Simulation summary

Ni5PtSn2 (No. 139) by r²SCAN => compression modulus 193 GPa
YHfCu (No. 63) by r²SCAN => closest Hf–Cu contact distance 2.67 Å, closest Y–Cu contact distance 3.00 Å
Be2Ge5N8 (No. 11) by GGA-PBEsol => atomic volume 10.5 Å³ per atom
Rh2VIn (No. 123) by r²SCAN => V_zz(In) -6.31 ×10²¹ V/m², asymmetry parameter of the electric field gradient at In 0.14, size of the In NMR quadrupolar coupling C_Q 118 MHz, highest ν_NQR(In) 19.6 MHz
RbHgTe (Imm2) by r²SCAN+rVV10 => ε″ (interband, 0.5 eV) 8.0, ε″ (interband, 0.75 eV) 5.9, ε″ (interband, 1 eV) 5.4, ε″ (interband, 1.25 eV) 5.7, ε″ (interband, 1.5 eV) 7.0, ε″ (interband, 2 eV) 5.5
La2PdCuGe2 (P-6m2), +0.8% uniaxial strain along [1-100] by GGA-PBEsol => mean density of states in a window of roughly ±0.2 eV centred on E_F 0.678 states/eV per atom, strain energy 0.493 meV per atom, applied uniaxial stress (σ > 0 for tension) 0.790 GPa
Ti6Al2Ge (P-62m) by r²SCAN => C11 207 GPa, C12 83.2 GPa, C13 93.2 GPa, C33 147 GPa, C44 87.8 GPa
MgS (No. 160) by r²SCAN => ion-clamped dielectric constant 3.76, ionic contribution to the dielectric constant 2.55, n 1.94, refractive index anisotropy (Δn) 0.018, reflectance in the transparent region below the gap 0.102, electronic dipole polarizability 5.19 Å³ per formula unit [experimental value: MgS (Fm-3m): refractive index = 2.271 (at 589 nm, 298 K); MgS (rock-salt, Fm-3m): electronic permittivity = 5.11]